DFT results

We ran HSE06, as a correction to r2SCAN+rVV10 on the (110) surface plane of CuAlTeS (space group No. 9) (remark: from the mean of two faces 0.4 eV apart) and found that its surface ionization energy (HSE06) is 5.71 eV and its E_vac − EC (HSE06) is 3.23 eV.